First-principles data

RbSnIBr₂ in Pnma, orthorhombic
functional: r²SCAN+rVV10
conventional cell volume (20 atoms): 765.2 Å³